DFT results

1. gallium antimonide: PBEsol unit cell volume (8 atoms) 228.0 Å³
2. Ni2In-type MnPtGa: HSEsol cell volume 90.24 Å³, number of atoms in the cell 6, volume per atom 15.04 Å³
3. MnAl2 in Immm: r2SCAN unit cell volume (Z = 2) 83.46 Å³
4. Ba$_{2}$Zr$_{2}$N$_{3}$F$_{3}$ in P-4m2: PET-MAD-S 1.6+D3(BJ) (machine-learned potential) unit cell volume 156.8 Å³, number of atoms in the cell 10
5. chalcopyrite zinc tin arsenide in I-42d: PBEsol unit cell volume 401.6 Å³, number of atoms in the cell 16, volume per atom 25.10 Å³
6. V$_{2}$W$_{2}$BC$_{3}$ in Cm: PBEsol cell volume 149.7 Å³, number of atoms in the cell 16
7. TaFeCoPb in F-43m: r2SCAN+rVV10 unit-cell volume (16 atoms) 237.8 Å³
8. Li$_{3}$V$_{6}$O$_{16}$ in Pm: PBE+U cell volume (25 atoms) 289.8 Å³, volume per atom 11.59 Å³
9. tetragonal CsAuCl$_{3}$ perovskite: PBEsol unit cell volume (Z = 4) 580.5 Å³
10. Li$_{3}$Nb$_{2}$VCo$_{3}$Al$_{3}$ in Cc: r2SCAN+rVV10 cell volume V (Z = 4) 616.8 Å³
11. La$_{6}$Fe$_{2}$Au in Immm: r2SCAN cell volume (Z = 4) 1052 Å³
12. LaY3GePTe2 in Pm: PBEsol unit-cell volume 214.9 Å³, number of atoms in the cell 8, volume per atom 26.87 Å³
13. LiSr2NiO4 in I4/mmm: r2SCAN+U unit cell volume 210.7 Å³, number of formula units Z 2
14. Pt$_{3}$AuAl$_{8}$ in Pm-3m: MACE-MPA-0 (machine-learned potential) cell volume (12 atoms) 212.2 Å³
15. PdPtNi2GeSi in P4mm: r2SCAN+rVV10 volume of the unit cell (6 atoms) 77.53 Å³
16. Cr$_{7}$Ir in P4/mmm: SevenNet-0 (machine-learned potential) unit-cell volume (Z = 1) 95.90 Å³, volume per atom 11.99 Å³
17. Sc$_{3}$YAl$_{8}$ in P3m1: PBEsol volume of the unit cell 219.6 Å³, number of atoms in the cell 12
18. MgAu$_{3}$ in P6$_{3}$/mmc: r2SCAN cell volume 138.4 Å³, number of formula units Z 2
19. SbNO in I2$_{1}$2$_{1}$2$_{1}$: PET-OMat-S (machine-learned potential) volume of the conventional unit cell 247.0 Å³, number of formula units Z 4, volume per atom 20.58 Å³
20. Ca$_{5}$AgGa$_{4}$ in P4/mmm: r2SCAN unit cell volume 244.2 Å³, number of atoms in the cell 10
21. CSi$_{2}$O$_{6}$ in C222: LDA cell volume (Z = 2) 206.5 Å³
22. La2GaAl4Si in Amm2: HSE06 unit cell volume (16 atoms) 343.2 Å³
23. SnMgSeTe in P6$_{3}$mc: r2SCAN+rVV10 unit cell volume (Z = 2) 249.8 Å³
24. stannite Cu$_{2}$CdSiTe$_{4}$ in I-42m: r2SCAN cell volume (Z = 2) 448.2 Å³
25. HfZrN$_{2}$ in Pmmn: PBEsol cell volume V 92.55 Å³, number of formula units Z 2
26. LaBr3 in R-3: rVV10 cell volume V (hexagonal axes, Z = 6) 940.1 Å³
27. BaSrPtO$_{4}$ in I4mm: MACE-MPA-0 (machine-learned potential) cell volume 215.7 Å³, number of formula units Z 2, volume per atom 15.41 Å³
28. Hf$_{3}$TiCN$_{3}$ in P4mm: PET-OMAD-S (machine-learned potential) unit-cell volume (8 atoms) 89.22 Å³
29. Zn$_{2}$(BF$_{4}$)As in P2$_{1}$2$_{1}$2$_{1}$: r2SCAN volume of the conventional unit cell 509.4 Å³, number of formula units Z 4
30. β-pyrochlore KOs$_{2}$O$_{6}$: rVV10 cell volume V 1071 Å³, number of formula units Z 8, volume per atom 14.87 Å³
31. Bi$_{3}$SbS$_{2}$Te$_{4}$ in Cm: optB88-vdW cell volume V (Z = 2) 655.2 Å³
32. Ba$_{3}$CrO$_{5}$ in I4/mcm: r2SCAN cell volume (Z = 4) 621.7 Å³, volume per atom 17.27 Å³